tetragonal MgEu₄Sr (P4/mmm) by HSE => conventional cell volume (6 atoms) 282.4 Å³